Calculated properties

r²SCAN, harmonic, at constant volume predicts that LaMoN<sub>3</sub> (space group R3c, #161) has a harmonic heat capacity at 298 K by r2SCAN of 95.5 J/(mol K). PBEsol+DMFT predicts that B<sub>4</sub>Nb<sub>3</sub>Ta (space group Pm-3m, #221) has an electronic heat capacity coefficient γ of 3.688 mJ/(mol K²). PBEsol+DMFT predicts that C<sub>2</sub>Co<sub>3</sub>FeMn<sub>2</sub>Sc<sub>2</sub> (space group Fmmm, #69) has an electronic heat capacity coefficient γ of 88.85 mJ/(mol K²). DFT (r2SCAN) gives FePd5Al2 (space group Pbam) an energy above hull of 46 meV/atom, a cohesive energy of 4.65 eV/atom, a states at Fermi level of 0.36 per eV per atom, an unenhanced Sommerfeld coefficient of 6.80 mJ/(mol K²) and a density of 9.34 g/cm³.